crystal, symmetry, method, Sommerfeld coefficient [mJ/(mol K²)]
Ti2VC3 (titanium vanadium carbide), Immm, PBEsol with the coupling to phonons, 7.40
ScZr2N3, Immm, PBEsol with the coupling to phonons, 5.25